* monoclinic CdCs3Te3 (C2/m), neutral point defect v(Te), Te-rich conditions: r2SCAN+rVV10 formation energy 0.99 eV
* cubic AgPdZrMg (F-43m), neutral point defect v(Mg), 32-atom supercell, referenced to the pure elements: r2SCAN+D3(BJ) formation energy 2.46 eV